First-principles data

With DFT-HSE06, we obtain for Ba₂Sr₂CaTi₅O₁₅ in No. 6 a unit-cell volume of 305.8 Å³ and a number of formula units Z of 1.
Calculations on hexagonal LaCl₃ with DFT-PBE yield a conventional cell volume of 218.3 Å³, a number of formula units Z of 2 and a volume per atom of 27.28 Å³.
With HISS, we obtain for Ti₂NiSi in No. 123 a cell volume V (4 atoms) of 53.89 Å³.
Calculations on MoTc₂N₂ in No. 160 with DFT-r2SCAN yield a conventional cell volume (hexagonal axes, 15 atoms) of 161.2 Å³ and a volume per atom of 10.75 Å³.
Calculations on KAlSbH in R3m with PET-OMat-S (machine-learned potential) yield a unit cell volume (hexagonal axes, 12 atoms) of 321.0 Å³.
With DFT-r2SCAN, we obtain for BiRuTcO₆ in No. 163 a unit cell volume (Z = 2) of 231.5 Å³.
Calculations on InAlB₂N₄ in No. 187 with rev-vdW-DF2 yield a unit cell volume of 101.9 Å³ and a number of formula units Z of 1.
With DFT-HSE06, we obtain for ZnSiO3 in R3c a unit cell volume (hexagonal axes) of 251.3 Å³ and a number of formula units Z of 6.
Calculations on La₂RhSe in No. 166 with DFT-r2SCAN yield a volume of the unit cell (hexagonal axes) of 333.3 Å³ and a number of formula units Z of 3.
Calculations on CaYSeS in No. 160 with DFT-HSE06 yield a unit cell volume (hexagonal axes) of 277.7 Å³ and a number of atoms in the cell of 12.
With DFT-r2SCAN, we obtain for Ba₂TaMoO₆ in No. 123 a unit cell volume of 137.4 Å³, a number of atoms in the cell of 10 and a volume per atom of 13.74 Å³.
With DFT-r2SCAN, we obtain for LaAl(BO₃)₂ in No. 148 a volume of the unit cell (hexagonal axes) of 316.2 Å³ and a number of formula units Z of 3.